According to DFT-r2SCAN, a (001)-oriented surface of palladium aluminum germanide (Pd5AlGe) (P4/mmm) (outermost layer a half layer of Ge, subsurface 2 Pd) has an outward relaxation of surface Ge atoms relative to the slab center of -0.35 angstrom.

According to DFT-PBEsol, francium thallium indium iodide (Fr2TlInI6) (Fm-3m) has a calculated Eg^dir of 1.401 eV.

According to rSCAN, intermetallic Ta2AuZn (P4/mmm) has a DOS near EF (about ±0.2 eV) of 0.535 states/eV per atom and a mean carrier speed at the Fermi energy of 5.768 10⁵ m/s.

According to DFT-r2SCAN, intermetallic YScAl4 (F-43m) has a ν_VRH of 0.188, a polycrystalline longitudinal sound velocity of 7.240 km/s, a speed of sound (shear waves, polycrystal) of 4.487 km/s and an elastic-constant Debye temperature TD of 550.9 K.

At the DFT-HSE06 level, zirconium platinum germanide (ZrPtGe) (F-43m) (ε_biax = -1.5% in the (001) plane) shows a calculated Eg of 1.53 eV.

At the r²SCAN+rVV10 level, a (103)-oriented surface of barium beryllium arsenide (BaBe2As2) (I4/mmm) shows a surface energy of 0.63 J m-2.

According to DFT-r2SCAN, BaAu4Si (Cmcm) has an average interband ε₂ between 800 and 2500 nm of 46.

According to DFT-r2SCAN, manganese vanadium sulfide (MnVS3) (R-3) has a median-to-maximum ratio of the plasma frequencies along the three principal axes of 1, a solar absorptance αs (flat surface) of 63 %, a visible light transmittance of a film 10 nm thick of 53 %, a plasmonic quality factor −ε1/ε2 at 633 nm of 0.00, a reflectance at 633 nm of 24 % and a polarization-dependent reflectance difference (633 nm) of 1 points.

According to r²SCAN + SOC, ErAlGe (Cmcm) (remark: The undoped crystal's own electrons and holes change the coefficient by 10 μV/K or more up to 10²¹ per cm³ at 300 K, up to 10²¹ at 600 K and up to 10²¹ at 900 K, and the second set's often at heavier doping and lower temperature too. Those values hang on the overlap, and on giving electrons and holes the same relaxation time. r2SCAN can close a real gap) has a thermoelectric power of the undoped crystal parallel to the a axis at 300 K of 13 μV K⁻¹, a thermoelectric power of the undoped crystal parallel to the a axis at 600 K of 21 μV K⁻¹, a thermoelectric power of the undoped crystal parallel to the a axis at 900 K of 26 μV K⁻¹, an undoped b-axis Seebeck coefficient at 300 K of 6 μV K⁻¹, an undoped b-axis Seebeck coefficient at 600 K of 11 μV K⁻¹ and an undoped b-axis Seebeck coefficient at 900 K of 15 μV K⁻¹.

At the DFT-r2SCAN level, Ti2Ge3Si (Pmma) (at T = 300 K) (remark: metallic, and in good metals electrons carry most of the heat; the lattice part leaves out scattering by electrons, so may be too high) shows an electronic part of the thermal conductivity at 300 K derived from the electrical resistivity via the W–F law of 31 W/mK, a lattice contribution to the thermal conductivity of 13 W/mK, a kL (no isotope scattering) of 14 W/mK, a κph with boundary scattering for 100 nm grains of 8.2 W/mK, a lattice thermal diffusivity of 5.4 mm²/s, a CV/V of 2.42 MJ/(m³ K) and a heat-capacity-weighted anharmonic phonon linewidth as a percentage of frequency of 0.67.

According to DFT-r2SCAN, AlPd7P2Te2 (I4/mmm) has a Re εr at 633 nm wavelength of -12 and an imaginary part of the dielectric function at 633 nm of 28.

At the DFT-r2SCAN level, strontium copper silicide (Sr2CuSi3) (Fmmm) shows an imaginary part of the interband dielectric function at 3 eV of 13 and an imaginary part of the interband dielectric function at 5 eV of 7.5.

According to DFT (LDA), neutral antisite Ti on the Pd sublattice (5-fold site) in strontium titanium palladium arsenide (Sr2TiPd3As4) (P-4m2) (40-atom simulation cell) has a DOS near EF (about ±0.4 eV) of 0.557 states/eV per atom.

At the PET-OMat-S (machine-learned potential) level, ZnAg2GeTe4 (I-42m) shows a volume per atom of 31.6 Å3/atom.

According to r²SCAN+U, yttrium molybdenum oxide (Y3MoO6) (R-3) has a Weiss temperature of -2.8 K.

At the r²SCAN+rVV10 level, MoP(0001) deposited on PtSe2(0001) shows an ideal work of separation of 2.41 J m-2, a smallest cross-interface atomic separation of 2.42 angstrom and a junction contact potential of -0.72 eV.

According to TASK, intermetallic Ni2AuIn (P4/mmm) has a DOS near EF (about ±0.2 eV) of 0.264 states/eV per atom and a mean carrier speed at the Fermi energy of 4.678 10⁵ m/s.

According to DFT-r2SCAN, a neutral As monovacancy (site 4 of 4) in Al5In2As4Sb3 (Cm) (42-atom simulation cell) has an avg. 1NN radial relaxation around the defect (+ outward, − inward) of -0.284 angstrom and a maximum atomic displacement in the host lattice of 0.889 angstrom.

At the DFT-r2SCAN level, intermetallic Ti4Zn (I4/mmm) shows a bulk resistivity × MFP, c direction of 22.11 10⁻¹⁶ Ω m².

According to r²SCAN+rVV10, C2HK5N4 (P4/ncc) has a highest lattice vibrational frequency of 2077 cm-1, a highest Γ-point LO phonon wavenumber of 2077 cm-1, an average phonon frequency of 413 cm-1, a Debye temperature from the mean lattice vibrational frequency of 792 K, a largest phonon DOS gap of 723 cm-1 and a ZPE of 76.8 meV atom⁻¹.

According to DFT-PBEsol, aluminum gallium arsenide (Al4GaAs5) (Imm2) has a volume per atom of 22.8 Å3/atom.

According to r²SCAN+rVV10 with the gap of HSE06, with independent particles, MgCd3S4 (P-43m) has a largest principal refractive index at 1550 nm of 2.22.

At the DFT-r2SCAN level, chromium cobalt hydride (CrCoH) (Pmma) shows a color coordinate L* of 82, a colour parameter a* of 0.00, a CIE b* of -2 and a chroma C* of 2.

At the DFT-HSE06 level, Ni5(TeO3)4Br2 (C2/c) shows a magnitude of the largest Ni magnetic moment within atomic spheres of 1.71 Bohr magnetons.

At the DFT-HSE06 level, strontium magnesium vanadium fluoride (SrMgVF6) (P-31c) shows a calculated Eg of 3.57 eV.

According to r²SCAN with HSE06 band edges, the H interstitial in Si (remark: further charges may be stable) has an E(+/-) - E_VBM of 0.84 eV and an E_CBM - E(+/-) of 0.31 eV.

According to r²SCAN+rVV10, Nb5Te4(100) deposited on Y2Ti2O7(110) (remark: this method failed a lab check: work of separation) has an ideal work of separation of 0.749 J m-2.

According to DFT-r2SCAN, intermetallic SmAu3Al7 (R-3c) has a shear modulus of 71.4 GPa, a Young's modulus of 177 GPa, a Poisson ratio of 0.24, a calculated density of 7.78 g/cc, a bulk modulus under hydrostatic loading of 112 GPa and a universal anisotropy of 0.22.

According to PBEsol+DMFT at 600 K with a fixed double counting, intermetallic NiPd2Ag (P4/mmm) (double counting: fixed, bands: pbesol, kelvin: 600) has a magnetic-ion share of the DMFT DOS at the gap edge where that share is smaller (0 if gapless or if a wide band sets the gap) of 0.00 %.

According to r²SCAN+rVV10, AlAs(110) deposited on Ta2O5(100) has an ideal work of separation of 0.71 J m-2, a smallest cross-interface atomic separation of 1.75 angstrom and an interface dipole of 0.26 eV.

At the DFT-r2SCAN level, NbS (P-6m2) shows a formation energy per atom of -1.08 eV per atom.

According to DFT-r2SCAN, intermetallic Y2NiPt2 (Immm) has a DOS at the Fermi level of 0.80 per eV per atom.